Calculated properties

Task: estimate the DFT (r2SCAN) result for Cr₂As (space group P6̄2m).
Answer: mean Bader charge (Cr) 0.70 e and mean Bader charge (As) -1.39 e

Task: estimate the DFT (r2SCAN) result for Pt₄RhCa₂Ge₃ (space group P4̄m2).
Answer: mean Bader charge (Ca) 1.44 e, mean Bader charge (Rh) -0.22 e, mean Bader charge (Pt) -0.92 e and mean Bader charge (Ge) 0.34 e

Task: estimate the r²SCAN+rVV10 result for AuFrO₂ (space group Cmcm).
Answer: mean Bader charge (Fr) 0.89 e, mean Bader charge (Au) 1.05 e and mean Bader charge (O) -0.97 e

Q: What does DFT (r2SCAN) give for InIrRh₂B (space group P4/mmm)?
A: The mean Bader charge (Rh) is -0.23 e, the mean Bader charge (Ir) is -0.55 e, the mean Bader charge (In) is 0.95 e and the mean Bader charge (B) is 0.05 e.

Task: estimate the r²SCAN+rVV10 result for AuAgBr₄ (space group C2/c).
Answer: mean Bader charge (Ag) 0.53 e, mean Bader charge (Au) 0.53 e and mean Bader charge (Br) -0.27 e

Q: What does DFT (r2SCAN) give for ScZrNiIr (space group F-43m)?
A: The mean Bader charge (Sc) is 1.59 e, the mean Bader charge (Zr) is 1.60 e, the mean Bader charge (Ni) is -0.90 e and the mean Bader charge (Ir) is -2.29 e.

Task: estimate the DFT (r2SCAN) result for PdFeLa₂Si₄ (space group Amm2).
Answer: mean Bader charge (La) 1.47 e, mean Bader charge (Fe) 0.03 e, mean Bader charge (Pd) -0.96 e and mean Bader charge (Si) -0.50 e

Q: What does DFT (r2SCAN) give for InZn₂Sr₃ (space group Cmmm)?
A: The mean Bader charge (Sr) is 1.25 e, the mean Bader charge (Zn) is -1.19 e and the mean Bader charge (In) is -1.39 e.

Q: What does r²SCAN+rVV10 give for As₄O₅Cl₂ (space group P2₁/c)?
A: The mean Bader charge (As) is 1.80 e, the mean Bader charge (O) is -1.21 e and the mean Bader charge (Cl) is -0.56 e.

Q: What does DFT (r2SCAN) give for SnPtNi₂ (space group P4/mmm)?
A: The mean Bader charge (Ni) is 0.02 e, the mean Bader charge (Pt) is -0.89 e and the mean Bader charge (Sn) is 0.84 e.

Task: estimate the r²SCAN+rVV10 result for C₉H₁₅CoNO₇P₂ (space group Cc).
Answer: mean Bader charge (N) -1.05 e, mean Bader charge (H) 0.22 e, mean Bader charge (Co) 1.44 e, mean Bader charge (C) -0.07 e, mean Bader charge (P) 3.65 e and mean Bader charge (O) -1.47 e

Q: What does r²SCAN+rVV10 give for Bi₂Au₂RbCs₃ (space group Pm)?
A: The mean Bader charge (Cs) is 0.70 e, the mean Bader charge (Rb) is 0.73 e, the mean Bader charge (Au) is -0.71 e and the mean Bader charge (Bi) is -0.71 e.